When Rb3PbCu2F9 [P-3m1, No. 164] is calculated with r2SCAN, the states at Fermi level with spin-orbit coupling is 0.12 per eV per atom.

When Zr3NiPt2Ga2Al [Amm2] is calculated with r2SCAN, the states at Fermi level with spin-orbit coupling is 0.23 per eV per atom.

When Mg4IrPd3 [P4/mmm] is calculated with r2SCAN, the states at Fermi level with spin-orbit coupling is 0.24 per eV per atom.

We ran r2SCAN on ordered Hf0.5Ti0.5PdCuIn [P-4m2, No. 115] and found that its states at Fermi level with spin-orbit coupling is 0.42 per eV per atom.

When Sc4SnN3 [P6_3/mmc, No. 194] is calculated with r2SCAN, the states at Fermi level with spin-orbit coupling is 0.17 per eV per atom.

We ran r2SCAN on Sr2PtCu3Ga4 [P-4m2, No. 115] and found that its states at Fermi level with spin-orbit coupling is 0.44 per eV per atom.

When Ti5TaRh6 [Immm, No. 71] is calculated with r2SCAN, the states at Fermi level with spin-orbit coupling is 0.55 per eV per atom and the cohesive energy with spin-orbit coupling is 5.97 eV/atom.

When CoIr [I4_1/amd, No. 141] is calculated with r2SCAN, the states at Fermi level with spin-orbit coupling is 0.99 per eV per atom and the cohesive energy with spin-orbit coupling is 5.46 eV/atom.

We ran r2SCAN on TaMn4Ir [F-43m] and found that its states at Fermi level with spin-orbit coupling is 0.63 per eV per atom and its cohesive energy with spin-orbit coupling is 4.59 eV/atom.

We ran r2SCAN on Mg3NiRu2Sn3 [P-62m, No. 189] and found that its states at Fermi level with spin-orbit coupling is 0.44 per eV per atom.

When CrU2N3 [Immm, No. 71] is calculated with r2SCAN, the states at Fermi level with spin-orbit coupling is 0.75 per eV per atom.

We ran r2SCAN on Pd3Pt2Cu3 [Immm, No. 71] and found that its states at Fermi level with spin-orbit coupling is 0.65 per eV per atom.

We ran r2SCAN on Y5RhAu2 [Pbam, No. 55] and found that its states at Fermi level with spin-orbit coupling is 0.71 per eV per atom.

When CsTlRu2O8 [C2/m, No. 12] is calculated with r2SCAN, the states at Fermi level with spin-orbit coupling is 0.15 per eV per atom.

We ran r2SCAN on Sc3Ir2In3 [P-62m, No. 189] and found that its states at Fermi level with spin-orbit coupling is 0.59 per eV per atom.

When Ti3FeIr2 [P4/mmm, No. 123] is calculated with r2SCAN, the states at Fermi level with spin-orbit coupling is 0.55 per eV per atom and the cohesive energy with spin-orbit coupling is 5.94 eV/atom.